r²SCAN with HSE06 band edges predicts that the v_Ba defect in Ba1 Ge1 O6 Te1 (P312, no. 149) has an emission width at 300 K (electron capture at charge -1) of 0.84 eV. r²SCAN with HSE06 band edges predicts that the v_Ba defect in Ba1 K1 O7 Si2 Y1 (P21/c, no. 14) (remark: further charges may be stable) has an emission width at 300 K (electron capture at charge -1) of 0.77 eV. r²SCAN with HSE06 band edges gives the Li_Mg defect in corundum-type Mg4Nb2O9 (crystallographic site 4d, x/a = 1/3, y/b = 2/3, z/c = 0.02) (remark: further charges may be stable) an emission width at 300 K (electron capture at charge 0) of 0.75 eV. HSE predicts that the Bi_S defect in tungstenite (WS2) (P63/mmc, no. 194) has an emission width at 300 K (electron capture at charge 0) of 0.17 eV. r²SCAN with HSE06 band edges predicts that the N_O defect in Ga2 O9 Y4 (P21/c, no. 14) (Wyckoff 4e, x = 0.32, y = 0.73, z = 0.39) has an emission width at 300 K (electron capture at charge 0) of 0.70 eV. r²SCAN with HSE06 band edges gives the Er_Hf defect in Hf1 O4 Sn1 (Cmmm, no. 65) (remark: further charges may be stable) an emission width at 300 K (electron capture at charge 0) of 0.66 eV. r²SCAN with HSE06 band edges gives N on O's site in Tm3B5O12 (Pmna) (site 4g at 0.25 0.34 0.25) (remark: further charges may be stable) an emission width at 300 K (electron capture at charge 0) of 0.82 eV. r²SCAN with HSE06 band edges predicts that the As_Cr defect in scheelite-type SrCrO4 has an emission width at 300 K (electron capture at charge 0) of 0.62 eV. r²SCAN with HSE06 band edges gives the Al_Te defect in Al1 O6 Sc1 Te1 (P-31c, no. 163) (remark: further charges may be stable) an emission width at 300 K (electron capture at charge -2) of 0.75 eV. r²SCAN with HSE06 band edges predicts that the Tm_Sr defect in N6 Sr5 Ti2 (C2/c, no. 15) (Wyckoff site 8f, x = 0.16, y = 0.38, z = 0.72) (remark: further charges may be stable) has an emission width at 300 K (hole capture at charge 0) of 0.45 eV. r²SCAN+rVV10 with HSE06 band edges predicts that interstitial Zn in HgZn3Te4 (Pmn21) (remark: further charges may be stable) has an emission width at 300 K (electron capture at charge +1) of 0.21 eV. r²SCAN with HSE06 band edges predicts that the Mg_La defect in La3 N1 O1 S2 (C2/m, no. 12) (Wyck. 4i, x/a = 0.2, y/b = 0, z/c = 0.67) has an emission width at 300 K (electron capture at charge 0) of 0.47 eV.